Computed values

According to r²SCAN+U, orthorhombic Al3CrO6 [No. 36] has a unit cell volume of 373.2 Å³ and a number of formula units Z of 4.

At the r²SCAN level, rhombohedral Os3Te8 [No. 148] shows a unit cell volume (hexagonal axes, 33 atoms) of 826.0 Å³ and a volume per atom of 25.03 Å³.

According to r²SCAN, monoclinic Li2Pd5F12 [No. 12] has a unit cell volume of 491.3 Å³ and a number of atoms in the cell of 38.

At the HISS+SOC level, tetragonal NbNi4 [No. 87] shows a unit cell volume (Z = 2) of 115.4 Å³.

At the r²SCAN level, orthorhombic Mg6Zn6In [No. 71] shows a unit cell volume of 482.0 Å³ and a number of atoms in the cell of 26.

At the GGA-PBEsol level, Ta2NbVN4 [Pmm2] shows a unit cell volume (8 atoms) of 81.03 Å³ and a volume per atom of 10.13 Å³.

At the GGA-PBEsol level, HfTa3In8 [I4/mmm] shows a unit cell volume (Z = 2) of 512.3 Å³.

According to PET-OMAD-S (machine-learned potential), monoclinic Sc5Al2N7 [No. 12] has a unit cell volume of 290.6 Å³, a number of formula units Z of 2 and a volume per atom of 10.38 Å³.

According to BEEF-vdW, orthorhombic Au3BiO6 [No. 65] has a unit cell volume of 292.3 Å³ and a number of atoms in the cell of 20.

At the GGA-PBEsol level, La5AgS8 [I-4] shows a unit cell volume (28 atoms) of 631.3 Å³ and a volume per atom of 22.55 Å³.

At the r²SCAN level, orthorhombic Fe2PdPtNi4B4 [No. 38] shows a unit cell volume of 232.6 Å³, a number of atoms in the cell of 24 and a volume per atom of 9.692 Å³.

At the r²SCAN level, cubic Mg6ScS8 [No. 225] shows a unit cell volume (60 atoms) of 1123 Å³.

At the BLYP level, trigonal K2CrO2 [No. 164] shows a unit cell volume (5 atoms) of 101.0 Å³ and a volume per atom of 20.19 Å³.

At the GGA-PBEsol level, LiCuIn2Te2Se2 [Fmm2] shows a unit cell volume (Z = 4) of 884.3 Å³.

According to MACE-MPA-0 (machine-learned potential), cubic Ta2VMo [No. 225] has a unit cell volume (Z = 4) of 263.9 Å³.

At the r²SCAN+U level, trigonal BiMnTaO6 [No. 163] shows a unit cell volume of 226.8 Å³ and a number of atoms in the cell of 18.

According to r²SCAN, tetragonal CeIrPN [No. 129] has a unit cell volume of 131.6 Å³ and a number of formula units Z of 2.

According to r²SCAN, ScInGaN3 [P3m1] has a unit cell volume (Z = 1) of 67.14 Å³.

At the r²SCAN level, orthorhombic PbPa2MoO8 [No. 65] shows a unit cell volume of 359.3 Å³ and a number of atoms in the cell of 24.

According to MS2, cubic HfSi [No. 225] has a unit cell volume (Z = 4) of 151.0 Å³ and a volume per atom of 18.87 Å³.

At the r²SCAN+U level, orthorhombic Cr2SiO4 [No. 70] shows a unit cell volume (Z = 8) of 615.4 Å³.

At the r²SCANh level, rhombohedral Zn8Al15VO32 [No. 166] shows a unit cell volume (hexagonal axes) of 1583 Å³, a number of atoms in the cell of 168 and a volume per atom of 9.420 Å³.

At the HSEsol level, cubic Cs2SrOsO6 [No. 225] shows a unit cell volume (Z = 4) of 649.5 Å³.

At the PET-OMAD-S (machine-learned potential) level, orthorhombic BaCaZnAg [No. 38] shows a unit cell volume (Z = 2) of 241.1 Å³.

According to PET-OMat-S (machine-learned potential), tetragonal La4InTe2S [No. 139] has a unit cell volume (Z = 2) of 518.2 Å³.

At the DFT-LDA level, trigonal Ge5Si2C [No. 156] shows a unit cell volume of 150.9 Å³, a number of atoms in the cell of 8 and a volume per atom of 18.87 Å³.

According to r²SCAN, cubic Ti3ZnN [No. 221] has a unit cell volume of 68.20 Å³ and a number of atoms in the cell of 5.

According to PET-MAD-S 1.6 (machine-learned potential), cubic AgVO3 [No. 204] has a unit cell volume of 413.3 Å³ and a number of formula units Z of 8.

According to GGA-PBE, tetragonal In2NAs [No. 115] has a unit cell volume of 87.69 Å³ and a number of formula units Z of 1.

According to MACE-MPA-0 (machine-learned potential), ZrSi4CGe4 [R3m] has a unit cell volume (hexagonal axes) of 587.1 Å³, a number of atoms in the cell of 30 and a volume per atom of 19.57 Å³.

According to EAM (force field), tetragonal Ta3Mo [No. 129] has a unit cell volume of 138.8 Å³, a number of formula units Z of 2 and a volume per atom of 17.34 Å³.

According to r²SCAN, cubic Mn3SnH [No. 221] has a unit cell volume (Z = 1) of 64.85 Å³.